First-principles data

SiO2 [P6222] was studied in vdW-DF2, where its volume of the unit cell equals 129.2 Å³, its number of atoms in the cell equals 9 and its volume per atom equals 14.36 Å³.
zinc-blende SiGe [F-43m] was studied in PET-OMat-S (machine-learned potential), where its volume of the conventional unit cell equals 175.6 Å³, its number of atoms in the cell equals 8 and its volume per atom equals 21.95 Å³.
Within r2SCAN meta-GGA, Al3IrEu [I4mm] is found to have a cell volume of 198.2 Å³ and a number of formula units Z of 2.
Within DFT-LDA, Te4Sb3AsCl4 [Cm] is found to have a unit cell volume of 691.1 Å³ and a number of formula units Z of 2.
chalcopyrite ZnSiP2 [I-42d] was studied in DFT-LDA, where its cell volume (16 atoms) equals 292.2 Å³.
2H-WSe2 [P63/mmc] was studied in GFN1-xTB (tight binding), where its cell volume equals 113.1 Å³ and its number of formula units Z equals 2.
Within r2SCAN meta-GGA, Ga3Zn3Ir2Rh [P-62m] is found to have a cell volume V (9 atoms) of 130.1 Å³.
Within DFT (PBE), Ga7Cr2La3 [Cmmm] is found to have a unit cell volume of 530.4 Å³ and a number of formula units Z of 2.
Within DFT (PBE), Sr2TaSnO6 [P4/mmm] is found to have a unit cell volume of 148.4 Å³ and a number of atoms in the cell of 10.
Within DFT-LDA, In2BP3 [I-4m2] is found to have a conventional cell volume (Z = 2) of 234.4 Å³.
W4SeS7 [Cm] was studied in PET-OMat-S+D3(BJ) (machine-learned potential), where its unit cell volume equals 430.4 Å³ and its number of formula units Z equals 2.
Within DFT-LDA, Au2As [Immm] is found to have a cell volume (Z = 2) of 113.8 Å³.
CuAg2PO4 [P21/m] was studied in r2SCAN+rVV10, where its unit cell volume (Z = 2) equals 200.3 Å³.
Within r2SCAN+rVV10, AlMn2LiTe4 [I-42m] is found to have a conventional cell volume (Z = 4) of 926.7 Å³.
SrNiP [P-6m2] was studied in MACE-MPA-0 (machine-learned potential), where its volume of the unit cell equals 60.23 Å³ and its number of atoms in the cell equals 3.
Zn3MgPbCl12 [P312] was studied in rev-vdW-DF2, where its volume of the conventional unit cell (Z = 1) equals 398.5 Å³ and its volume per atom equals 23.44 Å³.
W3Nb2C2N3 [P-6m2] was studied in r2SCAN meta-GGA, where its cell volume V (Z = 1) equals 106.2 Å³.
Y3LaSr3O9 [R3] was studied in DFT-LDA, where its unit cell volume (hexagonal axes) equals 768.6 Å³ and its number of formula units Z equals 3.
AgCs5O2Te [P4/mmm] was studied in DFT (PBEsol), where its volume of the conventional unit cell (9 atoms) equals 338.3 Å³.
Al2Cu2PdFeTi2 [P-4m2] was studied in r2SCAN meta-GGA, where its unit cell volume (8 atoms) equals 109.7 Å³.
Within DFT (PBE), TiGeSi [F222] is found to have a volume of the unit cell (Z = 8) of 363.9 Å³.
TiHgBaSe4 [Ama2] was studied in r2SCAN meta-GGA, where its unit cell volume (Z = 4) equals 852.0 Å³ and its volume per atom equals 30.43 Å³.
Within r2SCAN meta-GGA, La2Pd4Al5 [Fmmm] is found to have a volume of the conventional unit cell of 856.7 Å³, a number of atoms in the cell of 44 and a volume per atom of 19.47 Å³.
FeNiP [P-62m] was studied in r2SCAN meta-GGA, where its cell volume equals 101.2 Å³ and its number of atoms in the cell equals 9.